Computed values

trigonal SrZrSeO₆ (P312) by PBEsol → atomic volume 13.9 A^3/atom